compound; symmetry; system; theory; result
HfSnSe3; #62; temperature: 300; Boltzmann equation in r²SCAN+rVV10; "average lattice thermal conductivity at 300 K from the Boltzmann transport equation with r2SCAN 1.76 W m-1 K-1; smallest principal value of the lattice thermal conductivity tensor at 300 K from the Boltzmann transport equation with r²SCAN 0.59 W m-1 K-1; ratio of κL in the most conductive direction to that in the least conductive at 300 K (Boltzmann transport, r²SCAN) 6.59; average phonon linewidth-to-frequency ratio at 300 K from the Boltzmann transport equation with r2SCAN 2.61 %; wave-like tunneling fraction of the lattice thermal conductivity at 300 K from the Boltzmann transport equation with r2SCAN 5.70 %"
CdZn3Te4; #121; temperature: 300; Boltzmann equation in r²SCAN; "average lattice thermal conductivity at 300 K from the Boltzmann transport equation with r2SCAN 7.67 W m-1 K-1; minimum over directions of the r2SCAN lattice thermal conductivity (LTC) at 300 K 7.39 W m-1 K-1; ratio of κL in the most conductive direction to that in the least conductive at 300 K (Boltzmann transport, r²SCAN) 1.06; average phonon linewidth-to-frequency ratio at 300 K from the Boltzmann transport equation with r2SCAN 1.09 %; wave-like tunneling fraction of the lattice thermal conductivity at 300 K from the Boltzmann transport equation with r2SCAN 1.32 %"
Pb4Sn2VSbO13; #4; temperature: 300; Boltzmann equation in r²SCAN; "average lattice thermal conductivity at 300 K from the Boltzmann transport equation with r2SCAN 1.15 W m-1 K-1; smallest principal value of the lattice thermal conductivity tensor at 300 K from the Boltzmann transport equation with r²SCAN 0.94 W m-1 K-1; ratio of κL in the most conductive direction to that in the least conductive at 300 K (Boltzmann transport, r²SCAN) 1.44; average phonon linewidth-to-frequency ratio at 300 K from the Boltzmann transport equation with r2SCAN 4.16 %; wave-like tunneling fraction of the lattice thermal conductivity at 300 K from the Boltzmann transport equation with r2SCAN 47.37 %"
Ca2Si5N8; #9; temperature: 300; Boltzmann equation in r²SCAN; "average lattice thermal conductivity at 300 K from the Boltzmann transport equation with r2SCAN 6.12 W m-1 K-1; smallest principal value of the lattice thermal conductivity tensor at 300 K from the Boltzmann transport equation with r²SCAN 4.51 W m-1 K-1; ratio of κL in the most conductive direction to that in the least conductive at 300 K (Boltzmann transport, r²SCAN) 1.70; average phonon linewidth-to-frequency ratio at 300 K from the Boltzmann transport equation with r2SCAN 1.26 %; wave-like tunneling fraction of the lattice thermal conductivity at 300 K from the Boltzmann transport equation with r2SCAN 11.25 %"
Al4SiC4; #62; temperature: 300; Boltzmann equation in r²SCAN; "average lattice thermal conductivity at 300 K from the Boltzmann transport equation with r2SCAN 17.77 W m-1 K-1; smallest principal value of the lattice thermal conductivity tensor at 300 K from the Boltzmann transport equation with r²SCAN 16.55 W m-1 K-1; ratio of κL in the most conductive direction to that in the least conductive at 300 K (Boltzmann transport, r²SCAN) 1.13; mean phonon Γ/ω (r2SCAN, 300 K) 1.8 %; proportion of the phonon thermal conductivity due to interband tunnelling at 300 K in r2SCAN 4.29 %"
AgCuZnSnTe4; #82; temperature: 300; Boltzmann equation in r²SCAN; "average lattice thermal conductivity at 300 K from the Boltzmann transport equation with r2SCAN 3.45 W m-1 K-1; smallest principal value of the lattice thermal conductivity tensor at 300 K from the Boltzmann transport equation with r²SCAN 3.20 W m-1 K-1; ratio of κL in the most conductive direction to that in the least conductive at 300 K (Boltzmann transport, r²SCAN) 1.12; mean phonon Γ/ω (r2SCAN, 300 K) 2.1 %; wave-like tunneling fraction of the lattice thermal conductivity at 300 K from the Boltzmann transport equation with r2SCAN 2.33 %"
ZnGaON; #156; temperature: 300, grain: 20; Boltzmann equation in r²SCAN; "average lattice thermal conductivity at 300 K from the Boltzmann transport equation with r2SCAN 70.28 W m-1 K-1; smallest principal value of the lattice thermal conductivity tensor at 300 K from the Boltzmann transport equation with r²SCAN 61.27 W m-1 K-1; ratio of κL in the most conductive direction to that in the least conductive at 300 K (Boltzmann transport, r²SCAN) 1.22; average phonon linewidth-to-frequency ratio at 300 K from the Boltzmann transport equation with r2SCAN 0.70 %; wave-like tunneling fraction of the lattice thermal conductivity at 300 K from the Boltzmann transport equation with r2SCAN 0.00 %; r2SCAN lattice thermal conductivity at 300 K for a grain size of 20 nm 10.9 W m-1 K-1"